Calculated properties

| compound | space group | method | volume by a learned potential, on a structure that it relaxed and DFT didn't [Å³ per atom] | formation energy by a learned potential, on a structure that it relaxed and DFT didn't [eV per atom] | energy above rivals by a learned potential, on a structure that it relaxed and DFT didn't [meV per atom] |
|---|---|---|---|---|---|
| Hg3CdGa2S2Cl6 | P-1 | a learned potential, on a structure that the potential relaxed and DFT didn't | 25.32 | -0.958 | 12 |